First-principles data

diamond (C) (+1.2% uniaxial strain along [111]) was studied in LDA, where its lowest zone-center optical phonon frequency (negative if imaginary) equals 1284 cm-1, its mean clamped-ion dielectric constant equals 5.783, its long-wavelength index of refraction (isotropic average) equals 2.405 and its extraordinary minus ordinary refractive index equals 0.029. As measured, unstrained C (diamond, Fd-3m) has an electronic permittivity of 5.66 (square of refractive index) and a refractive index of 2.42 (visible light). As measured, unstrained C (graphite, P63/mmc) has a size of the birefringence of 0.5 (single crystal).
Within HSE06, CsLa(NH2)4 [Cc] is found to have a calculated bandgap of 3.97 eV.